First-principles data

Task: estimate the GGA-PBEsol result for tetragonal Au4BrClCs6 (space group I4/mmm, no. 139).
Answer: unit-cell volume 868.6 Å³ and number of formula units Z 2

Q: What does r2SCAN+SOC give for monoclinic CuSn2 (space group C2/c, no. 15)?
A: The unit cell volume is 264.2 Å³ and the number of atoms in the cell is 12.